{"formula": "cubic double perovskite MnO6Sr2W", "xc": "PBEsol", "remark": "doubtful", "volume of the conventional unit cell [Å³]": 491.7, "number of formula units Z": 4}